Ta₂Pt₃S₈ (tantalum platinum sulfide) (Pbam, no. 55) / r2SCAN / u_rms(S) along a at 298 K: 0.092 Å / r.m.s. amplitude of vibration of sulfur parallel to the b axis at 298 K: 0.090 Å / 298 K rms displacement ⟨u_c²⟩^(1/2) of sulfur atoms: 0.086 Å